Task: estimate the HSE06 hybrid DFT result for orthorhombic LuCoAl₂ (space group No. 63).
Answer: unit cell volume (Z = 4) 269.2 Å³

Task: estimate the rev-vdW-DF2 result for SnReS4 (space group P2/m).
Answer: unit cell volume 120.4 Å³ and number of formula units Z 1

Q: What does PET-OMat-S (machine-learned potential) give for orthorhombic Al₂InGaTe₄ (space group No. 23)?
A: The volume of the conventional unit cell (16 atoms) is 477.2 Å³.

Task: estimate the r2SCAN meta-GGA result for orthorhombic Pt₅Ag₃ (space group No. 65).
Answer: cell volume (Z = 2) 254.1 Å³

Q: What does SCAN give for trigonal Sr₂CaSe₃ (space group No. 164)?
A: The volume of the conventional unit cell (6 atoms) is 175.3 Å³.

Q: What does DFT (PBEsol) give for rhombohedral In₅Al₂N₅Sb₂ (space group No. 160)?
A: The unit-cell volume (hexagonal axes) is 759.0 Å³, the number of atoms in the cell is 42 and the volume per atom is 18.07 Å³.

Q: What does HSE06 hybrid DFT give for rhombohedral Ga₂Al₃N₃P₂ (space group No. 160)?
A: The cell volume (hexagonal axes) is 425.5 Å³ and the number of atoms in the cell is 30.

Task: estimate the CHGNet 0.3.0+D3(BJ) (machine-learned potential) result for tetragonal strontium aluminum niobate (Sr₂AlNbO₆) (space group No. 123).
Answer: unit cell volume 122.6 Å³ and number of atoms in the cell 10